{"compound": "BeMnAl2O6", "space_group": "#2", "method": "r2SCAN+U, quasi-harmonic to first order, at constant pressure, with the electrons' part, if any", "C_p(300 K) from r2SCAN+U [J/(mol K)]": 158}
{"compound": "zincochromite (ZnCr2O4)", "method": "r2SCAN+U, quasi-harmonic to first order, at constant pressure", "C_p(300 K) from r2SCAN+U [J/(mol K)]": 127.4, "experiment": "heat capacity = 143.36 J/(mol K) (298 K)"}